DFT results

We ran r2SCAN on Ti₃RhIr₂Ga₃ (space group P6̄2m, #189) and found that its sunlight absorbed by an opaque piece is 45 %, its daylight through a 10 nm film is 14 %, its width of hyperbolic range is 0.00 eV and its mean interband ε2 from 800 to 2500 nm is 20. When Li₂FeScO₄ (space group Imma, #74) is calculated with r²SCAN+U, the volume is 9.7 Å³/atom.